Calculated properties

G0W0 from r2SCAN gives ordered CdTe$_{0.75}$Se$_{0.25}$ (P$\bar{4}$3m, no. 215) (start: r²SCAN) a minimum direct band gap E$_{g}$ (G0W0 on r2SCAN) of 1.62 eV and a difference between the direct and fundamental band gaps (G0W0 from r2SCAN) of 0.00 eV.